Computed values

Crystal & Space group & System & Functional & Remark & Result \\
\hline
triclinic CaMoON$_2$ & P1, triclinic & - & r2SCAN & - & bulk modulus under hydrostatic loading 125 GPa \\
trigonal VW$_4$CN$_4$ & P3m1, trigonal & neutral tungsten-on-vanadium antisite (W$_{V}$), relative to the pure elements, supercell of 40 atoms & PET-MAD-S 1.6 (machine-learned potential) & - & formation enthalpy 2.47 eV \\
orthorhombic Ti$_2$TaRu$_3$ & Cmmm, orthorhombic & - & PBEsol & - & mean atomic volume 14.6 Å³/atom \\
Cd4Zn3S5Te2 & R3m & neutral Te-on-Zn antisite (site 2 of 3), 42-atom cell & HSE06 & - & computed largest spacing between adjacent energy levels near the Fermi level 0.564 eV; computed HOMO-LUMO gap 0.564 eV \\
MgSnTe2 & R-3m & - & r²SCAN+rVV10 & - & K/μ 1.84; longitudinal acoustic velocity 3.85 km/s; shear sound velocity 2.16 km/s; average sound speed v$_{avg}$ 2.41 km/s; Debye temperature (Θ$_D$) 233 K; minimum lattice thermal conductivity κ$_{min}$ 0.48 W/(m K) \\
rhombohedral AgAsSe$_2$ & R$\bar{3}$, rhombohedral & - & r²SCAN+rVV10 with the gap of HSE06, with independent particles & - & maximum principal index of refraction at λ = 1550 nm 3.36 \\
α-quartz SiO2 & P3221 & S on O's site next to interstitial H & r2SCAN & - & metastable (+1/0) CTL above the VBM 4.82 eV; metastable (0/-1) CTL above the VBM 3.42 eV \\
tetragonal Ag$_5$(PO$_4$)Se & P4/nmm, tetragonal & chlorine-on-oxygen substitution (ClO) & r²SCAN with HSE06 band edges & further charges may be stable & (+1/0) CTL above the VBM 1.33 eV; (+1/0) CTL below the CBM 0.02 eV \\
Cu4Ga3AlSe8 & P1 & (10-1) surface, ending in Cu2GaAlSe4 over Cu2Ga2Se4, from the bulk band edges & HSE06 & - & surface IP 5.74 eV \\
tetragonal ZrTa$_2$Fe$_3$ & P4/mmm, tetragonal & - & EAM (force field) & - & elastic modulus C$_{44}$ 88.50 GPa; Poisson's ratio (Voigt–Reuss–Hill average) 0.349; polycrystalline P-wave velocity 4.312 km/s; transverse acoustic velocity v$_T$ in polycrystalline form 2.076 km/s; Debye temperature derived from elastic moduli 285.3 K \\
tetragonal Pb$_2$TiVO$_6$ & I4mm, tetragonal & - & r²SCAN+U & - & size of the spin moment per vanadium atom with spin-orbit interaction included 0.71 μB \\
h-ZrRuP & P$\bar{6}$2m, hexagonal & - & r2SCAN & - & electric field gradient V$_{zz}$ at Zr -4.12 ×10²¹ V/m²; EFG asymmetry parameter η at the Zr site 0.59; size of the Zr NMR quadrupolar coupling C$_Q$ 17.5 MHz; frequency of the uppermost Zr NQR line 4.97 MHz; electric field gradient V$_{zz}$ at Ru -3.73 ×10²¹ V/m²; EFG asymmetry parameter η at the Ru site 0.63 \\